Calculated properties

formula; symmetry; case; measured; method; remark; result
LaIr3P; I4mm; -; -; r2SCAN; -; formation energy -0.84 eV per atom
K2TeI4Cl2; C2/m; -; -; HSE06; -; "theoretical least direct gap 2.38 eV; theoretical band gap with spin-orbit coupling 1.89 eV; theoretical least direct gap with spin-orbit coupling 2.11 eV"
InGaCrF₆; C2; at T = 300 K; -; r2SCAN+U; -; "lattice thermal conductivity within one 100 nm grain (a) 0.79 W/(m K); lattice thermal conductivity within one 100 nm grain (b) 0.91 W/(m K); lattice thermal conductivity within one 100 nm grain (c) 0.44 W/(m K)"
bilayer with Mo₀.₅W₀.₅S₂ on top of ZrSeS; -; -; -; r2SCAN+rVV10 with HSE06 band edges; this method failed a lab check: barrier for holes; hole barrier from the lower sheet into the upper -0.154 eV
AgInSb₂; Pmm2; -; -; WC; -; "density of states within about 0.2 eV of the Fermi level 0.508 states/eV per atom; mean Fermi velocity 7.756 10⁵ m/s"
ordered CdBe₂Se₁.₅Te₁.₅; P3m1; -; -; PBEsol; -; theoretical band gap 0.47 eV
KBa4Sb3O; I4/mcm; -; -; r2SCAN + spin-orbit coupling; The undoped crystal's own electrons and holes change the coefficient by 10 μV/K or more up to 10¹⁸ per cm³ at 900 K, and the second set's often at heavier doping and lower temperature too. Those values hang on the gap, and on giving electrons and holes the same relaxation time. r2SCAN usually makes a gap too narrow. HSE06 gives these bands a gap of 1.59 eV; "undoped carriers of each sign (600 K) 3.5e+15 per cm³; undoped carriers of each sign (900 K) 3.3e+17 per cm³"
2H-gallium(III) arsenide; -; carriers: electrons, level: amset-hse06, length: 16, thickness: 5, oxide: 1, gates: 2, supply: 0.7, off: -8, mobility: 2130; -; HSE06; -; rate at which polar phonons scatter the channel's electrons 5.5 per ps
Co4Si7; R-3m; -; -; r2SCAN; -; bulk modulus 207 GPa
FeCo6; R-3m; -; -; r2SCAN; -; "interband ε2 (0.5 eV) 35; interband ε2 (0.75 eV) 23; interband ε2 (1 eV) 15; interband ε2 (1.25 eV) 8.4; interband ε2 (1.5 eV) 7.4; interband ε2 (2 eV) 12"
C₃H₇N₃O₄S; P2₁/c; -; -; r2SCAN + spin-orbit coupling; -; "valence spin splitting 0.00 meV; valence spin splitting coefficient α 0.00 eV Å; conduction spin splitting 0.00 meV; conduction spin splitting coefficient α 0.00 eV Å"
Rb₃Sb₂Br₉; P3̄m1; hole carriers; -; HSE06 + spin-orbit coupling; -; "Seebeck coefficient at 600 K (doping 1e+18 per cm³) 599 μV/K; Seebeck coefficient at 600 K (doping 1e+19 per cm³) 401 μV/K; Seebeck coefficient at 600 K (doping 1e+20 per cm³) 205 μV/K; Seebeck coefficient at 600 K (doping 1e+21 per cm³) 44 μV/K"
Ti₂GaN; R3̄m; 5 GPa; -; r2SCAN+rVV10; -; "density of states within about 0.2 eV of the Fermi level 0.379 states/eV per atom; mean Fermi velocity 3.730 10⁵ m/s"
LaInO3; P21/m; -; -; r2SCAN + spin-orbit coupling; -; "valence spin splitting 0.00 meV; valence spin splitting coefficient α 0.00 eV Å; conduction spin splitting 0.00 meV; conduction spin splitting coefficient α 0.00 eV Å"
SrBi2O4; C2/m; -; -; CHGNet 0.3.0 (machine-learned potential); -; volume 19.2 Å³ per atom
lithium persulfide (LiS); P6̄m2; -; -; HSE06; -; theoretical smallest direct gap 2.215 eV
SrB₂C₂; I4/mcm; conduction electrons; -; HSE06 + spin-orbit coupling; -; "Seebeck coefficient at 900 K (doping 1e+19 per cm³) -436 μV/K; Seebeck coefficient at 900 K (doping 1e+20 per cm³) -254 μV/K; Seebeck coefficient at 900 K (doping 1e+21 per cm³) -104 μV/K"
scandium carbodiimide (Sc₂(CN₂)₃); R3̄c; Nᵢ defect, Δμ from equilibrium with the host's decomposition products; -; r2SCAN with HSE06 band edges; -; formation energy with Fermi level in mid gap 3.32 eV
molybdenum sulfoselenide (MoSeS); P6̄m2; -; -; HSE06 + spin-orbit coupling; -; "undoped Seebeck coefficient with scattering by density of states (600 K) -360 μV/K; undoped Seebeck coefficient with scattering by density of states (900 K) -292 μV/K"
Sr2Pd6GeSb; C2/m; -; -; r2SCAN; -; "quadrupole coupling size (Ge) 59.3 MHz; highest NQR line (Ge) 9.73 MHz; field gradient Vzz (Sb) 9.72 ×10²¹ V/m²; field gradient's asymmetry (Sb) 0.25; quadrupole coupling size (Sb) 128 MHz; highest NQR line (Sb) 37.8 MHz"
La₃Ni₈Ga; R3m; -; -; r2SCAN; -; "permittivity at 633 nm (ε1) 3.4; permittivity at 633 nm (ε2) 26"
Ag₅In₂; P1̄; -; -; r2SCAN; -; formation energy -0.03 eV per atom
LiCO₂Br; Pmmn; -; -; r2SCAN+rVV10; -; theoretical least direct gap 4.86 eV
antifluorite diberyllium boride; -; -; bulk modulus = 152 GPa (ceramic, contains BeO and BeB2 impurities, some porosity); vdW-DF2; -; bulk modulus 144 GPa
Ti(0001) [P6₃/mmc] deposited on HfZrO₄(102) [P2₁] [ferroelectric hafnia (210)]; -; -; -; r2SCAN+rVV10; this method failed a lab check: work of separation; work of separation 2.51 J/m²
C₁₄H₁₅ClO₂; P2₁; -; -; r2SCAN+rVV10; -; "energy above hull 166 meV/atom; cohesive energy 4.87 eV/atom; density 1.43 g/cm³"
Y₂PdZn₃Al₄; P4̄m2; -; -; r2SCAN; -; "elastic constant (C11) 137 GPa; elastic constant (C12) 55.1 GPa; elastic constant (C13) 77.0 GPa; elastic constant (C33) 139 GPa; elastic constant (C44) 53.8 GPa; elastic constant (C66) 50.8 GPa"
MgHf₂C; P6₃/mmc; -; -; PET-MAD-S 1.6 (machine-learned potential); -; formation energy -0.57 eV per atom
Cs₃CeNp₃S₈; R3̄m; -; -; r2SCAN+rVV10; -; "site moments (Ce) 0.80 μB; site moments (Np) 3.48 μB"
Li2Ba2ThS5; C2/m; -; -; r2SCAN+rVV10; -; "shear modulus 25.5 GPa; Young's modulus 64.2 GPa; Poisson ratio 0.26; density 4.57 g/cm³; hydrostatic bulk modulus 43.1 GPa; universal anisotropy index 0.50"
U₂ZnGa₃; P6₃/mmc; (112̄0) face; -; r2SCAN; -; surface energy 1.26 J/m²
Mo₂Pd₄Pt₃; P1̄; -; -; r2SCAN; -; states at Fermi level with spin-orbit coupling 0.72 per eV per atom